Simulation summary

| compound | symmetry | case | method | remark | result |
|---|---|---|---|---|---|
| AcCrO4F | C2/m | - | r2SCAN meta-GGA | - | E(VB) − E(VB−1) 0.14 eV |
| rhombohedral WS2 | - | -0.8% [1-100] uniaxial strain | GFN1-xTB (tight binding) | doubtful: it relaxed to a cell whose proportions differ from the given one's by over 8% | ΔE vs. the undeformed cell 0.674 meV atom⁻¹; axial stress under uniaxial loading (tensile positive) -1.614 GPa |
| Ca3Fe2O5Cl2 (105) surface | I4/mmm | outermost layer half a layer of Ca, subsurface O, from the bulk band edges | HSE06 hybrid DFT | - | surface EA 1.66 eV |
| amorphous Hf16Al8.7Zr5.9Si4.2O65.2 | - | - | r2SCAN with HSE06's shift | a learned potential made the glass | calculated Tauc gap energy ET 5.467 eV; n(633 nm) 1.981 |
| amorphous Hf13.8Al12Si9.5O64.7 | - | - | r2SCAN+rVV10 | a learned potential made the glass; this method failed its lab check; its conductivities tend to be low | κAF at room temperature 0.776 W/(m·K); 300 K thermal diffusivity 0.339 mm²/s |
| SmB2C2 | P4/mbm | - | r2SCAN meta-GGA | - | electrical resistivity at 300 K 16.0 μΩ cm |
| α-B | - | - | DFT (PBEsol) | - | lowest optical-branch frequency at the BZ center (negative for an imaginary mode) 489.3 cm⁻¹ |
| CsPrS2 | R-3m | - | r2SCAN+rVV10 and r2SCAN | - | Frohlich constant for electrons 2.03; electron polaron stabilization energy 68 meV; polaron-renormalized electron effective mass 0.78 m0; hole Fröhlich coupling constant 2.65; polaron binding energy for holes 88 meV; hole polaron effective mass 1.7 m0 |
| PdAu2Bi4 | C2/m | - | r2SCAN+rVV10 | - | interband part of Im ε(ω) at a photon energy of 3 eV 10; interband part of Im ε(ω) at a photon energy of 5 eV 4.5 |
| TiTaO4 | P2_1/c | - | r2SCAN+U | - | ΔE to next VB (same spin) 0.00 eV |
| SrB2S4 | R-3 | - | r2SCAN shifted to the HSE06 gap | - | zero-frequency electronic refractive index 2.10; high-frequency relative permittivity 4.42; refractive index n (λ = 589 nm) 2.19; birefringence Δn at long wavelengths 0.376; refractive-index anisotropy at 589 nm 0.438; Abbe number Vd 16 |
| LiMgPO4 | Pnma | - | HSEsol | of the electrons alone, at long wavelengths | refractive index n 1.60; birefringence δ 0.0183 |
| Y2AuCu3 | P4mm | - | PET-OMat-S (machine-learned potential) | - | lowest optical-branch frequency at the BZ center (negative for an imaginary mode) 46.19 cm⁻¹ |
| CaAg2In | Fm-3m | at p = 4.5 GPa | DFT-LDA | - | lowest optical-branch frequency at the BZ center (negative for an imaginary mode) 95.40 cm⁻¹ |
| Rb2WBr6 | C2/m | - | r2SCAN+U+rVV10 | - | G 5.9 GPa; elastic modulus 15.9 GPa; Poisson's ratio 0.35; density ρ 4.83 g/cm^3; bulk modulus of elasticity 17.7 GPa; universal anisotropy index A^U 6.2 |
| Li4TlBiO6 | C2 | - | r2SCAN meta-GGA | - | E_form -1.53 eV atom⁻¹ |
| WNb | R3 | - | optB88-vdW | - | calculated band gap Eg 0.00 eV |
| TiTaCo2Al4 | Pmm2 | - | MACE-MPA-0 (machine-learned potential) | - | cell volume per atom 14.2 A^3/atom |
| CoTeI | Pmmn | at p = 2 GPa | HSE06 hybrid DFT | - | calculated band gap Eg 0.00 eV |
| SrAg2Te2 | P-3m1 | - | r2SCAN + SOC | - | intrinsic Seebeck coefficient along the a axis at 600 K -545 uV/K; intrinsic Seebeck coefficient along the a axis at 900 K -360 uV/K; undoped thermopower at 600 K with ∇T along c -655 uV/K; undoped thermopower at 900 K with ∇T along c -392 uV/K |
| BiAsTe | Pnma | - | DFT (PBEsol) | - | cell volume per atom 28.3 A^3/atom |
| Ti4AlC2Se | P-6m2 | - | r2SCAN meta-GGA | - | Ti 3d contribution to N(EF) in states per eV per Ti atom 0.40; Al 3p contribution to N(EF) in states per eV per Al atom 0.099; C 2p contribution to N(EF) in states per eV per C atom 0.018; Se 4p contribution to N(EF) in states per eV per Se atom 0.025 |
| LaSc2Ga3 | P4/mmm | -1.6% biaxial strain in the (001) plane | r2SCAN meta-GGA | - | density of states within about 0.2 eV of the Fermi energy 0.449 states/eV per atom; ΔE vs. the undeformed cell 3.625 meV atom⁻¹; average in-plane stress (tensile positive) -1.706 GPa |
| La2BiTe | R-3m | - | r2SCAN+rVV10 | - | zz component of the La electric-field-gradient tensor in its principal axis system 0.25 ×10²¹ V/m²; EFG asymmetry (La) 0.00; La quadrupolar coupling constant CQ (absolute value) 1.23 MHz; maximum lanthanum nuclear quadrupole resonance (NQR) frequency 0.264 MHz; zz component of the Bi electric-field-gradient tensor in its principal axis system 3.30 ×10²¹ V/m²; EFG asymmetry (Bi) 0.00 |